First-principles data

According to PET-OMat-S (machine-learned potential), SnSiO4 (Pmn21) has a volume of the unit cell (12 atoms) of 122.8 Å³.